Calculated properties

rhombohedral ordered ScHf0.25Zr0.75N2 (No. 166)
functional: DFT-r2SCAN
second-order elastic constant C11: 474 GPa
second-order elastic constant C12: 116 GPa
second-order elastic constant C13: 127 GPa
second-order elastic constant C33: 457 GPa
second-order elastic constant C44: 180 GPa
second-order elastic constant C14: -9.0 GPa